Computed values

Q: What does r2SCAN give for ordered Mg0.5Zn2.5Ni2 in No. 123?
A: The Ni 3d PDOS at EF (states/eV/Ni atom) is 0.59 and the Zn 3d PDOS at EF (states/eV/Zn atom) is 0.009.

Task: estimate the MEAM (force field) result for L10 CoPt in P4/mmm (+2.4% uniaxial strain along [110]).
Answer: lowest q = 0 optical phonon frequency ν_opt (minus sign if imaginary) 167.6 cm⁻¹

Q: What does r2SCAN+rVV10 give for InSSeY in No. 187?
A: The rms displacement of Y along c at 298 K is 0.114 Å, the rms thermal displacement of Y atoms normal to the c axis at 298 K is 0.083 Å, the rms displacement of In along c at 298 K is 0.341 Å, the rms thermal displacement of In atoms normal to the c axis at 298 K is 0.166 Å, the rms displacement of Se along c at 298 K is 0.102 Å and the rms thermal displacement of Se atoms normal to the c axis at 298 K is 0.096 Å.

Q: What does r2SCAN give for BaIrSi in No. 64?
A: The computed band gap is 0.00 eV.

Q: What does HSE06 + spin-orbit coupling give for hole-type charge carriers in PS2ScSe2 in No. 2?
A: The absolute Seebeck coefficient S(T = 600 K) at doping level N = 1e+18 cm⁻³ is 721 μV/K, the absolute Seebeck coefficient S(T = 600 K) at doping level N = 1e+19 cm⁻³ is 522 μV/K, the absolute Seebeck coefficient S(T = 600 K) at doping level N = 1e+20 cm⁻³ is 326 μV/K and the absolute Seebeck coefficient S(T = 600 K) at doping level N = 1e+21 cm⁻³ is 148 μV/K.

Task: estimate the r2SCAN result for BaTa2S6 in C2/m.
Answer: conduction-band effective mass 0.85 m0

Q: What does r2SCAN give for Ti3ZnC in Cmcm?
A: The ⟨V_Bader⟩(Ti) is 11.4 Å^3, the ⟨V_Bader⟩(Zn) is 22.1 Å^3 and the ⟨V_Bader⟩(C) is 13.8 Å^3.

Q: What does HSE06 give for horváthite-(Y) (CF2NaO3Y)?
A: The ε∞ is 2.37, the refractive index is 1.54, the birefringence Δn is 0.168, the below-gap reflectance is 0.045 and the electronic polarizability αe is 7.52 Å³ per formula unit.
Measurements on it find a refractive index of 1.622 (at 589 nm, greatest principal value).

Task: estimate the r2SCAN result for Ag2La4Ru in No. 12 (at 6 GPa).
Answer: N(E) within ~0.2 eV of EF 0.740 states/eV per atom

Q: What does PBEsol give for a nanosheet of Br6Mn2Pb?
A: The maximum local spin moment is 4.486 μ_B.

Task: estimate the r2SCAN+rVV10 result for AuBr6InTl2 in No. 1.
Answer: EFG Vzz (In) 5.80 ×10²¹ V/m², indium electric field gradient (EFG) asymmetry parameter 0.67, modulus of the indium nuclear quadrupole coupling e²Qq/h 108 MHz and In NQR frequency ν_NQR (highest line) 17.4 MHz

Q: What does PBEsol give for CGaLuRu2 in No. 63?
A: The calculated density is 10.51 g/cm³, the average nearest-neighbor distance is 2.107 Å, the unit-cell edge length a is 3.194 Å, the b-axis length is 11.92 Å, the lattice parameter c is 7.621 Å and the mean bond length between the Lu site and its 4 nearest neighbours is 2.510 Å.

Task: estimate the r2SCAN result for Ag3MgSr4 in No. 25.
Answer: C44 15.9 GPa, C55 15.1 GPa and C66 17.5 GPa

Task: estimate the r2SCAN result for MgCrB4 in P6/mmm.
Answer: Cr 3d PDOS at EF (states/eV/Cr atom) 0.87 and B 2p PDOS at EF (states/eV/B atom) 0.17

Task: estimate the r2SCAN result for Ti3TaIr2O in Fd-3m.
Answer: magnetic moment per atom 0.00 μB/atom

Task: estimate the r2SCAN with HSE06's shift result for amorphous Ge23In7S40Se30 (remark: a learned potential made the glass; this method failed a lab check: Tauc gap, between like materials).
Answer: computed Tauc optical gap 2.048 eV

Task: estimate the PBEsol+DMFT result for MnNiSb2 in No. 164 (remark: not the ground state).
Answer: maximum long-time d-shell magnetic moment in the paramagnetic phase 3.414 μ_B and largest instantaneous d-shell magnetic moment 3.572 μ_B

Q: What does r2SCAN+rVV10 with HSE06 band edges give for Se vacancy in HgZn3Se4 in Pmn21 (site 2a at 0 0.16 0.4, in the growth that favours it most) (remark: further charges may be stable)?
A: The energy of defect formation with the Fermi level at the gap centre is 1.86 eV.

Q: What does r2SCAN give for a neutral missing Ni atom (site 2 of 2) in IrMgNi2O6 in No. 146 (40 atoms per supercell, pure elements as reference) (remark: doubtful)?
A: The formation enthalpy is 3.72 eV.

Task: estimate the r2SCAN result for As2HfLa in No. 166.
Answer: imaginary part of the interband dielectric function at 0.5 eV 14, imaginary part of the interband dielectric function at 0.75 eV 10, imaginary part of the interband dielectric function at 1 eV 6.2, imaginary part of the interband dielectric function at 1.25 eV 5.8, imaginary part of the interband dielectric function at 1.5 eV 5.3 and imaginary part of the interband dielectric function at 2 eV 7.9

Q: What does r2SCAN give for AuGdSi in No. 194?
A: The absolute local spin moment on Gd including SOC is 7.10 μ_B and the total spin magnetization with SOC is 7.23 μB per formula unit.

Task: estimate the r2SCAN shifted to the HSE06 gap result for Br4Na10O3 in No. 139.
Answer: refractive index in the long-wavelength limit 1.67, ε∞ 2.80, index of refraction n for 589 nm light 1.71, long-wavelength refractive-index anisotropy 0.000, birefringence value (Δn) at λ = 589 nm 0.000 and Abbe's number 22

Q: What does r2SCAN+U give for tavorite FLiO4PV?
A: The 1D u_rms(Li) at 0 K is 0.095 Å, the 1D u_rms(V) at 0 K is 0.038 Å, the 1D u_rms(P) at 0 K is 0.039 Å, the 1D u_rms(O) at 0 K is 0.057 Å and the 1D u_rms(F) at 0 K is 0.058 Å.

Task: estimate the r2SCAN+rVV10 result for P-3m1 Ba3MgNb2O9(10-12) on R3m MoS2(0001), fit 2.
Answer: work of separation (WoS) 0.395 J m⁻², minimum interfacial distance 2.77 Å and interfacial dipole -0.223 eV